First-principles data

## Ge2Te3 (P-3m1), spin-orbit: if heavy
Eliashberg theory (on r2SCAN's linear response, with PBEsol's spin-orbit correction) results
superconducting transition temperature from isotropic Eliashberg theory: 3.0 K
anisotropic Eliashberg T<sub>c</sub> (r2SCAN, with any spin-orbit correction): 3.0 K
electron-phonon mass enhancement parameter λ: 0.78
α²F-weighted log-average phonon energy from r2SCAN, including any correction for SOC: 7.7 meV
linear specific heat coefficient γ<sub>el</sub> (r2SCAN, incl. any SOC correction): 9.98 mJ/(mol K²)
clean-limit London penetration depth (r2SCAN, with any spin-orbit correction): 61 nm

## Cu2HgGeTeS3 (Cm)
r²SCAN results
bulk/shear modulus ratio: 2.57
longitudinal speed of sound: 4.15 km/s
transverse sound velocity: 2.10 km/s
Debye-averaged speed of sound: 2.36 km/s
Debye temperature: 251 K
κ<sub>L</sub>,min: 0.59 W m⁻¹ K⁻¹

## hexagonal MoRu<sub>7</sub> (P-6m2, hexagonal)
r²SCAN results
worst-axis resistivity scaling figure of merit ρ<sub>0</sub> × λ: 8.48 ×10⁻¹⁶ Ω m²

## monoclinic SbNO (Cc, monoclinic)
r²SCAN results
lowest zone-center optical phonon frequency (negative if imaginary): 132.8 cm-1
⟨ε<sub>∞</sub>⟩: 3.904
orientationally averaged refractive index in the long-wavelength limit: 1.976

## Ag4Ni2F9 (C2/c)
r2SCAN+U results
Ag 4d orbital occupancy per atom: 9.8
mean energy of the filled silver 4d states measured from the Fermi level: -1.56 eV
Ni 3d orbital occupancy per atom: 8.1
mean energy of the filled nickel 3d states measured from the Fermi level: -2.81 eV
F 2p orbital occupancy per atom: 5.7
mean energy of the filled fluorine 2p states measured from the Fermi level: -4.05 eV

## C2H10As2N2O4 (C2/c)
r2SCAN+rVV10 results
compression modulus: 20 GPa

## cubic ordered AlSb<sub>0.75</sub>As<sub>0.25</sub> (P-43m, cubic), Sb vacancy (V<sub>Sb</sub>), growth conditions most conducive to defect formation
r2SCAN+rVV10 with HSE06 band edges results
remark: further charges may be stable
defect formation energy of the -3 charge state for E<sub>F</sub> at the valence band edge: 7.02 eV

## Mg30TiVO32 (P4/mmm)
r2SCAN+U results
formation energy from the elements: -3.0 eV atom⁻¹